isotropic Eliashberg theory in PBEsol gives Cu2La (space group P6/mmm, No. 191) a superconducting critical temperature T_c from the isotropic Eliashberg equations of 0.2 K.